formula	space group	system	method	remark	result	measured
HfPd9Sn2	P4/mmm	-	DFT (r2SCAN)	-	total DOS at the Fermi energy calculated with SOC 0.18 per eV per atom	-
F8 Hg2 Sn1	C2/m, #12	-	r2SCAN shifted to the HSE06 gap	-	threshold energy for direct absorption of 1 per micrometer 4.05 eV; calculated absorption onset relative to the band gap 0.67 eV; threshold energy for direct absorption of 10 per micrometer 5.37 eV; direct absorption coefficient at 589 nm 0.00 per μm; ideal solar cell efficiency for a 0.5 μm thick absorber with direct absorption only 0.1 %	-
Au2 Se4 Sn1 Sr1	I222, #23	-	HSE06+SOC	-	intrinsic thermopower at 900 K with a scattering rate proportional to the density of states 118 μV K⁻¹	-
Ga1 S1	R3m, #160	-	r2SCAN+rVV10	-	phonon cutoff frequency 377 1/cm; average phonon frequency ⟨ω⟩ 223 1/cm; Debye temperature from the first moment of the phonon density of states 428 K; largest frequency gap in the phonon band structure 57 1/cm; E_ZPE 41.5 meV/atom; gravimetric heat capacity at constant volume (298 K) 0.438 J/g·K	Ga1 S1 (hexagonal, P63/mmc): Debye temperature 215 K
Ag2 As2 Cs3 Na1	Pm, #6	-	r2SCAN+rVV10	-	d_NN(Ag–As) 2.52 angstrom; d_NN(Na–As) 3.16 angstrom; d_NN(Cs–As) 3.51 angstrom; d_NN(Cs–Na) 3.66 angstrom	-
Sb2 Se3 Te1 Y6	C2/m, #12	-	r2SCAN+rVV10	-	stiffness coefficient c44 79.0 GPa; stiffness coefficient c55 35.4 GPa; stiffness coefficient c66 30.2 GPa; stiffness coefficient c15 20.5 GPa; stiffness coefficient c25 -13.1 GPa; stiffness coefficient c35 -11.1 GPa	-
Ba2Cu2Cm2Ti2O11	P4/mmm, #123	-	DFT (r2SCAN)	-	total magnetic moment 0.00 μB per formula unit	-
Al1 As3 In3 N1	P3m1, #156	-	DFT (PBEsol)	-	volume per atom 23.4 Å³/atom	-
Bi1 In1 Ni2 Zr2	I-42d, #122	at 600 K	DFT (r2SCAN)	-	50% quantile of the κ_L-weighted phonon frequency distribution for a 100 nm grain size 69 1/cm; 90% quantile of the κ_L-weighted phonon frequency distribution for a 100 nm grain size 157 1/cm	-
cubic NiMnSb(100) on cubic BP(110)	-	-	r2SCAN+rVV10	this method failed a lab check: work of separation	work of separation 2.32 J m-2	-
Ba1 Ca1 Li2 Zn2	P-3m1, #164	-	PET-MAD-S 1.6 (machine-learned potential)	-	formation energy per atom -0.12 eV per atom	-
ZrCuSiP	P4/nmm	-	DFT (r2SCAN)	-	rms displacement of P along c at 298 K 0.074 angstrom; square root of the mean-square displacement (MSD) of P along an axis normal to c at 298 K 0.063 angstrom	-
Au1 Ga4 La2 Ni3	P-4m2, #115	-	DFT (r2SCAN)	-	shear modulus G 21.1 GPa; modulus of elasticity 59.5 GPa; ν 0.41; crystallographic density D_x 8.48 g/cm^3; bulk modulus B 105 GPa; universal elastic anisotropy index 6.0	-
O7 Pb2 Sn1 Zr1	C2, #5	-	hybrid DFT (HSE06)	-	calculated minimum vertical band gap 1.949 eV	-
Ag1 Cu2 Ir1	Pmm2, #25	-	DFT (PBEsol)	-	lowest q = 0 optical phonon frequency ν_opt (minus sign if imaginary) 69.82 1/cm; electron-phonon coupling strength λ 0.508; electron mean free path at room temperature 5.934 nm	-
Mo1 Nb2 Zn1	P4/mmm, #123	-	hybrid DFT (HSE06)	-	calculated VBM–CBM gap 0.00 eV	-
In1 Pd3 Pt2	P21/m, #11	-	DFT (r2SCAN)	-	R(450 nm) 59 %; R(550 nm) 65 %; R(633 nm) 67 %; R(650 nm) 67 %	-
MgNbRuAl	F-43m	-	HISS	-	calculated VBM–CBM gap 1.00 eV	-
a-Ta0.79Ga0.21O2.29	-	-	r2SCAN+rVV10	a learned potential made the glass	c_v (harmonic, 100 K) 0.134 J/g·K; c_v (harmonic, 150 K) 0.197 J/g·K; c_v (harmonic, 200 K) 0.246 J/g·K; c_v (harmonic, 250 K) 0.283 J/g·K; c_v (harmonic, 300 K) 0.311 J/g·K; c_v (harmonic, 400 K) 0.348 J/g·K	-
In8 Mg3	C2/m, #12	-	DFT (r2SCAN)	-	lightness (L*) 96; a* value 0.00; CIELAB b* 0.00; CIELAB chroma 0.00	-
Ag1 O8 S2 Zn1	C2/m, #12	-	DFT (r2SCAN)	-	calculated VBM–CBM gap 0.23 eV	-
Bi1 In8 Mg2	P4/mmm, #123	-	DFT (r2SCAN)	-	R(450 nm) 86 %; R(550 nm) 86 %; R(633 nm) 86 %; R(650 nm) 86 %	-
Rh2Bi3	P63/mmc	-	DFT (r2SCAN)	-	V_zz(Rh) -1.02 ×10²¹ V/m²; rhodium electric field gradient (EFG) asymmetry parameter 0.00	-
Ca8 Fe3 N8	C2/m, #12	-	hybrid DFT (HSE06)	-	calculated VBM–CBM gap 0.00 eV	-